DFT-r2SCAN predicts that orthorhombic WScSi (Pnma, No. 62) has an elastic constant (C44) of 127 GPa, an elastic constant (C55) of 96.2 GPa and an elastic constant (C66) of 134 GPa.
DFT-r2SCAN gives tetragonal Ga4ZnRh3Sr2 (P-4m2, No. 115) a states at the Fermi level per eV per atom of its element (Sr 4d) of 0.38, a states at the Fermi level per eV per atom of its element (Rh 4d) of 0.60, a states at the Fermi level per eV per atom of its element (Zn 3d) of 0.016, a states at the Fermi level per eV per atom of its element (Ga 4s) of 0.071 and a states at the Fermi level per eV per atom of its element (Ga 4p) of 0.44.
DFT-r2SCAN predicts that rhombohedral BiAg4P10 (R3m, No. 160) has a reflectance (450 nm) of 38 %, a reflectance (550 nm) of 36 %, a reflectance (633 nm) of 35 % and a reflectance (650 nm) of 35 %.
DFT-r2SCAN gives monoclinic GaRuY4 (C2/c, No. 15) a mean Bader charge (Y) of 1.22 e, a mean Bader charge (Ru) of -2.48 e and a mean Bader charge (Ga) of -2.40 e.
DFT-HSE06 gives NdTbCu2O2Se2 (P4mm) (remark: 4f levels left out) a computed band gap of 2.4 eV.
r2SCAN+rVV10 predicts that monoclinic C5H6N2OSe (P2_1/c, No. 14) has an electron density of states mass of 5.9 m_e, an effective density of conduction states at 300 K of 3.6e+20 per cm³, a distance to the next conduction band of 0.00 eV, a hole mass of 2.1 m_e, a hole density of states mass of 2.2 m_e and an effective density of valence states at 300 K of 8.2e+19 per cm³.
DFT-HSE06 predicts that rhombohedral Sn2Cd2S3Se (R3m, No. 160) has a computed band gap of 0.5 eV.
DFT-r2SCAN gives a dilute Al solute in BaNb7O9 (P4/mmm) (remark: it replaces Nb; with a chemical potential of -0.13 eV for the replaced atom) a heat of solution from its element of -0.02 eV.